DFT results

MACE-MPA-0 (machine-learned potential) gives Pt3Zn3AlSn (No. 38) a conventional cell volume of 252.8 Å³ and a number of formula units Z of 2. r2SCAN+rVV10 gives InSb2S4Cl (No. 12) a conventional cell volume (Z = 4) of 778.6 Å³. r2SCAN gives FeBe3 (P3m1) a conventional cell volume of 101.9 Å³ and a number of atoms in the cell of 12. PBEsol predicts that Cd2Hg2SeSTe2 (No. 25) has a conventional cell volume (8 atoms) of 243.9 Å³. PET-OMat-S (machine-learned potential) predicts that FeCo2NiPd (No. 2) has a conventional cell volume of 120.1 Å³ and a number of formula units Z of 2. r2SCAN gives YbZn2 (Imma) a conventional cell volume (12 atoms) of 235.2 Å³ and a volume per atom of 19.60 Å³. r2SCAN+rVV10 gives Tl9NdTe6 (I4/m) a conventional cell volume of 1049 Å³, a number of formula units Z of 2 and a volume per atom of 32.78 Å³. PBE predicts that CuInOS (Pmm2) has a conventional cell volume of 71.16 Å³ and a number of atoms in the cell of 4. PBEsol predicts that TaIrCoAl (No. 160) has a conventional cell volume (hexagonal axes, Z = 3) of 168.6 Å³. LAK gives A15 vanadium-gallium a conventional cell volume of 118.0 Å³, a number of atoms in the cell of 8 and a volume per atom of 14.75 Å³. BEEF-vdW gives RbNa2P (No. 166) a conventional cell volume (hexagonal axes) of 376.9 Å³ and a number of atoms in the cell of 12. PBEsol predicts that tantalum(III) nitride (No. 109) has a conventional cell volume of 84.96 Å³ and a number of atoms in the cell of 8. r2SCAN predicts that AgSbO2 (No. 166) has a conventional cell volume (hexagonal axes) of 185.5 Å³ and a number of atoms in the cell of 12. PET-MAD-S 1.6 (machine-learned potential) predicts that Ag3Cu3Sn2 (No. 6) has a conventional cell volume of 132.1 Å³ and a number of atoms in the cell of 8. PBEsol gives SnSi2C3 (P3m1) a conventional cell volume of 72.89 Å³ and a number of atoms in the cell of 6. SevenNet-0 (machine-learned potential) gives titanium orthosilicate (No. 31) a conventional cell volume (12 atoms) of 111.9 Å³ and a volume per atom of 9.321 Å³. r2SCAN predicts that Ca2Pt3Al9 (No. 15) has a conventional cell volume of 948.1 Å³, a number of atoms in the cell of 56 and a volume per atom of 16.93 Å³. r2SCAN gives YVCo3 (No. 119) a conventional cell volume of 153.0 Å³, a number of atoms in the cell of 10 and a volume per atom of 15.30 Å³. r2SCAN+rVV10 predicts that KThCl3F2 (No. 62) has a conventional cell volume (Z = 4) of 601.2 Å³. r2SCAN predicts that B3Al2P4As (No. 160) has a conventional cell volume (hexagonal axes) of 461.9 Å³, a number of atoms in the cell of 30 and a volume per atom of 15.40 Å³. MACE-MPA-0+D3(BJ) (machine-learned potential) predicts that Ga4AlN5 (I-4m2) has a conventional cell volume of 224.2 Å³ and a number of formula units Z of 2. r2SCAN gives MgGaN (No. 129) a conventional cell volume (Z = 2) of 75.06 Å³. r2SCAN predicts that Cu3Ag (No. 63) has a conventional cell volume (16 atoms) of 207.4 Å³. r2SCAN predicts that MgHf4TiCo5Sb5Te (No. 156) has a conventional cell volume (Z = 1) of 322.0 Å³.